Calculated properties

According to PBEsol, Cd3Hg3Se2Te3S (Cm) has a unit cell volume (24 atoms) of 736.4 Å³. At the PET-MAD-S 1.6 (machine-learned potential) level, CdP2 (Pna21) shows a conventional cell volume (Z = 4) of 280.5 Å³ and a volume per atom of 23.38 Å³. According to r²SCAN+rVV10, Rb3Cu2I5 (Immm) has a unit cell volume of 718.8 Å³ and a number of atoms in the cell of 20. At the PBEsol level, Cs2RbBiF6 (R3) shows a unit cell volume (hexagonal axes) of 729.0 Å³ and a number of formula units Z of 3. At the HSE06 level, Rb2K2Ag2AsP (Pm) shows a cell volume (8 atoms) of 249.7 Å³. According to r2SCAN, TaW8 (I4/mmm) has a unit cell volume of 290.0 Å³, a number of atoms in the cell of 18 and a volume per atom of 16.11 Å³. At the rev-vdW-DF2 level, Si4Sb3Br3 (P21/m) shows a unit cell volume (20 atoms) of 591.0 Å³. According to EAM (force field), TaCoMo (P3m1) has a unit cell volume of 45.52 Å³, a number of formula units Z of 1 and a volume per atom of 15.17 Å³. According to PBE, Cu5In4S9 (C2) has a unit cell volume of 768.6 Å³ and a number of formula units Z of 2. At the PET-OMAD-S (machine-learned potential) level, SrN2 (I4/mmm) shows a unit cell volume (6 atoms) of 88.33 Å³ and a volume per atom of 14.72 Å³. According to r²SCAN+D4, ThOHI (R-3m) has a volume of the conventional unit cell (hexagonal axes) of 480.2 Å³, a number of atoms in the cell of 24 and a volume per atom of 20.01 Å³. At the r2SCAN level, Fe7Co (Pmmm) shows a conventional cell volume (8 atoms) of 92.80 Å³. According to vdW-DF3-opt2, monoclinic KClO3 (P21/m) has a unit cell volume of 167.5 Å³ and a number of atoms in the cell of 10. According to r2SCAN, Os4TlSb12 (Im-3) has a unit cell volume of 832.0 Å³, a number of formula units Z of 2 and a volume per atom of 24.47 Å³. At the r2SCAN level, Li4Si2B2O9 (P1) shows a unit cell volume of 152.0 Å³ and a number of atoms in the cell of 17. At the r2SCAN level, Cs2NaLuI6 (Fm-3m) shows a conventional cell volume of 1805 Å³ and a number of atoms in the cell of 40. According to PET-OMat-S (machine-learned potential), NiCuAl2 (Fm-3m) has a cell volume of 200.3 Å³ and a number of atoms in the cell of 16. According to LDA, GaB3P4 (P-43m) has a cell volume (8 atoms) of 106.0 Å³. At the r²SCAN+rVV10 level, LaCo2As3 (I4/mmm) shows a volume of the conventional unit cell of 465.1 Å³, a number of formula units Z of 4 and a volume per atom of 19.38 Å³. According to r2SCAN, Mn3P (P6322) (remark: not the ground state; doubtful) has a volume of the conventional unit cell of 120.1 Å³ and a number of atoms in the cell of 8. At the r2SCAN level, Li2PbGeTe2SSe (Cm) shows a conventional cell volume of 431.1 Å³ and a number of formula units Z of 2. According to r2SCAN, Au7Mn2 (P-31m) (remark: not the ground state) has a volume of the unit cell of 155.5 Å³ and a number of formula units Z of 1. According to r2SCAN, LiSn2As3 (Cc) has a unit-cell volume (Z = 4) of 646.6 Å³. According to SevenNet-l3i5 (machine-learned potential), Au3AsS3 (R3c) has a conventional cell volume (hexagonal axes, Z = 6) of 979.9 Å³. At the r2SCAN level, Pd3B2 (R-3c) shows a cell volume V (hexagonal axes) of 357.3 Å³, a number of atoms in the cell of 30 and a volume per atom of 11.91 Å³. At the r²SCAN+U level, Dy2NiO4 (Cmce) shows a conventional cell volume of 337.7 Å³, a number of atoms in the cell of 28 and a volume per atom of 12.06 Å³. At the PBE level, Si5GeP8 (Pm) shows a volume of the conventional unit cell of 298.3 Å³, a number of formula units Z of 1 and a volume per atom of 21.31 Å³. At the LDA level, PbFCl-type SrFCl shows a cell volume V (Z = 2) of 111.2 Å³. At the r2SCAN level, YCo4Ga (F-43m) shows a cell volume (24 atoms) of 335.8 Å³ and a volume per atom of 13.99 Å³. According to LAK, Cu3Au-type Ni3Pt (remark: doubtful) has a conventional cell volume (Z = 1) of 50.13 Å³. At the r2SCAN level, Li2AgAl (Fm-3m) shows a cell volume of 241.6 Å³ and a number of formula units Z of 4. At the r2SCAN level, wurtzite CdSe shows a unit cell volume (4 atoms) of 115.7 Å³.